Computed values

HSE06 + spin-orbit coupling run on Ba₂TeSe₂ (space group I4/mmm, #139), electron carriers finished: highest power factor normalised by the relaxation time at 600 K = 25 ×10¹⁰ W/(m K² s), highest power factor normalised by the relaxation time at 900 K = 52 ×10¹⁰ W/(m K² s)
r2SCAN + spin-orbit coupling run on ordered GeTe₀.₅Se₀.₅ (space group R3̄m, #166), electron carriers (remark: The undoped crystal's own electrons and holes change the coefficient by 10 μV/K or more up to 10¹⁸ per cm³ at 300 K, up to 10¹⁹ at 600 K and up to 10²⁰ at 900 K, and the second set's often at heavier doping and lower temperature too. Those values, of which some even have their sign reversed, hang on the gap, and on giving electrons and holes the same relaxation time. r2SCAN usually makes a gap too narrow. HSE06 gives these bands a gap of 0.44 eV) finished: max. power factor/τ (Seebeck magnitude ≥ 100 μV/K, T = 300 K) = 100 ×10¹⁰ W/(m K² s)
HSE06 + spin-orbit coupling run on BiRhSe (space group P2₁3, #198), electron carriers finished: highest power factor normalised by the relaxation time at room temperature = 18 ×10¹⁰ W/(m K² s), highest power factor normalised by the relaxation time at 600 K = 53 ×10¹⁰ W/(m K² s), highest power factor normalised by the relaxation time at 900 K = 87 ×10¹⁰ W/(m K² s)
r2SCAN + spin-orbit coupling run on Rb₂PdC₂ (space group P3̄m1, #164), holes in the valence band finished: highest power factor normalised by the relaxation time at room temperature = 55 ×10¹⁰ W/(m K² s), highest power factor normalised by the relaxation time at 600 K = 98 ×10¹⁰ W/(m K² s), highest power factor normalised by the relaxation time at 900 K = 130 ×10¹⁰ W/(m K² s)
r2SCAN + spin-orbit coupling run on β-Si3N4 (space group P63/m), electrons finished: highest power factor normalised by the relaxation time at room temperature = 21 ×10¹⁰ W/(m K² s), highest power factor normalised by the relaxation time at 600 K = 59 ×10¹⁰ W/(m K² s), highest power factor normalised by the relaxation time at 900 K = 100 ×10¹⁰ W/(m K² s)
r2SCAN + spin-orbit coupling run on Lu₃TaO₇ (space group P1̄, #2), holes in the valence band finished: highest power factor normalised by the relaxation time at room temperature = 7.2 ×10¹⁰ W/(m K² s), highest power factor normalised by the relaxation time at 600 K = 9.2 ×10¹⁰ W/(m K² s), highest power factor normalised by the relaxation time at 900 K = 9.2 ×10¹⁰ W/(m K² s)
HSE06 + spin-orbit coupling run on SrSc2O4 (space group Fd-3m), holes finished: highest power factor normalised by the relaxation time at room temperature = 36 ×10¹⁰ W/(m K² s), highest power factor normalised by the relaxation time at 600 K = 56 ×10¹⁰ W/(m K² s), highest power factor normalised by the relaxation time at 900 K = 58 ×10¹⁰ W/(m K² s)
r2SCAN + spin-orbit coupling run on LaAuO (space group P4/nmm, #129), electron carriers (remark: The undoped crystal's own electrons and holes change the coefficient by 10 μV/K or more up to 10¹⁹ per cm³ at 600 K and up to 10¹⁹ at 900 K, and the second set's often at heavier doping and lower temperature too. Those values hang on the gap, and on giving electrons and holes the same relaxation time. r2SCAN usually makes a gap too narrow. HSE06 gives these bands a gap of 0.34 eV) finished: highest power factor normalised by the relaxation time at room temperature = 17 ×10¹⁰ W/(m K² s), highest power factor normalised by the relaxation time at 600 K = 32 ×10¹⁰ W/(m K² s), highest power factor normalised by the relaxation time at 900 K = 44 ×10¹⁰ W/(m K² s)
r2SCAN + spin-orbit coupling run on InGa7Sb8 (space group F-43m), electrons (remark: The undoped crystal's own electrons and holes change the coefficient by 10 μV/K or more up to 10¹⁸ per cm³ at 600 K and up to 10¹⁹ at 900 K, and the second set's often at heavier doping and lower temperature too. Those values hang on the gap, and on giving electrons and holes the same relaxation time. r2SCAN usually makes a gap too narrow. HSE06 gives these bands a gap of 0.42 eV) finished: max. power factor/τ (Seebeck magnitude ≥ 100 μV/K, T = 300 K) = 8.7 ×10¹⁰ W/(m K² s)
HSE06 + spin-orbit coupling run on Li₂B₂Se₅ (space group C2/c, #15), electron carriers finished: highest power factor normalised by the relaxation time at room temperature = 4.5 ×10¹⁰ W/(m K² s), highest power factor normalised by the relaxation time at 600 K = 11 ×10¹⁰ W/(m K² s), highest power factor normalised by the relaxation time at 900 K = 16 ×10¹⁰ W/(m K² s)
HSE06 + spin-orbit coupling run on As₂TeSe₂ (space group R3m, #160), holes in the valence band finished: highest power factor normalised by the relaxation time at room temperature = 25 ×10¹⁰ W/(m K² s), highest power factor normalised by the relaxation time at 600 K = 61 ×10¹⁰ W/(m K² s), highest power factor normalised by the relaxation time at 900 K = 95 ×10¹⁰ W/(m K² s)
r2SCAN + spin-orbit coupling run on Ca₂YBiO₆ (space group R3, #146), electron carriers finished: max. power factor/τ (Seebeck magnitude ≥ 100 μV/K, T = 300 K) = 11 ×10¹⁰ W/(m K² s)
r2SCAN + spin-orbit coupling run on LuRh3C (space group Pm-3m), electrons (remark: The undoped crystal's own electrons and holes change the coefficient by 10 μV/K or more up to 10²¹ per cm³ at 300 K, up to 10²¹ at 600 K and up to 10²¹ at 900 K, and the second set's often at heavier doping and lower temperature too. Those values, of which some even have their sign reversed, hang on the overlap, and on giving electrons and holes the same relaxation time. r2SCAN can close a real gap. HSE06 gives these bands no gap) finished: highest power factor normalised by the relaxation time at room temperature = 1.9 ×10¹⁰ W/(m K² s), highest power factor normalised by the relaxation time at 600 K = 6.2 ×10¹⁰ W/(m K² s), highest power factor normalised by the relaxation time at 900 K = 8.0 ×10¹⁰ W/(m K² s)
r2SCAN + spin-orbit coupling run on La₂BiInO₇ (space group Imma, #74), electron carriers finished: highest power factor normalised by the relaxation time at room temperature = 2.6 ×10¹⁰ W/(m K² s), highest power factor normalised by the relaxation time at 600 K = 7.0 ×10¹⁰ W/(m K² s), highest power factor normalised by the relaxation time at 900 K = 12 ×10¹⁰ W/(m K² s)
HSE06 + spin-orbit coupling run on monoclinic germanium arsenide, holes in the valence band finished: highest power factor normalised by the relaxation time at room temperature = 8.9 ×10¹⁰ W/(m K² s), highest power factor normalised by the relaxation time at 600 K = 18 ×10¹⁰ W/(m K² s), highest power factor normalised by the relaxation time at 900 K = 25 ×10¹⁰ W/(m K² s)
r2SCAN + spin-orbit coupling run on ordered PbZr₀.₅Ti₀.₅O₃ (space group P4mm, #99), electron carriers finished: highest power factor normalised by the relaxation time at room temperature = 12 ×10¹⁰ W/(m K² s), highest power factor normalised by the relaxation time at 600 K = 29 ×10¹⁰ W/(m K² s), highest power factor normalised by the relaxation time at 900 K = 43 ×10¹⁰ W/(m K² s)